Ge3LiSbTe5 (R3m, no. 160) | r2SCAN+rVV10 | volume of the unit cell (hexagonal axes, 30 atoms): 820.5 Å³
CsP2S2Se5Y (C2, no. 5) | r2SCAN+rVV10 | volume of the unit cell (Z = 2): 653.8 Å³
C4N6Sc5Th2Zr3 (Cm, no. 8) | r2SCAN meta-GGA | volume of the unit cell (Z = 2): 540.8 Å³ | volume per atom: 13.52 Å³
LiSiY (P63/mmc, no. 194) | GGA-PBEsol | volume of the unit cell (Z = 4): 228.1 Å³
FeO6Pd2 (P-31m, no. 162) | r2SCAN+rVV10 | volume of the unit cell (Z = 1): 97.64 Å³
AlInPSb (R3m, no. 160) | MACE-MPA-0 (machine-learned potential) | volume of the unit cell (hexagonal axes): 669.7 Å³ | number of formula units Z: 6
O6Pb2TiZr (P4/mmm, no. 123) | GGA-PBEsol | volume of the unit cell: 131.4 Å³ | number of formula units Z: 1 | volume per atom: 13.14 Å³
NbO8Ti3 (C2/m, no. 12) | r2SCAN meta-GGA | volume of the unit cell: 259.8 Å³ | number of formula units Z: 2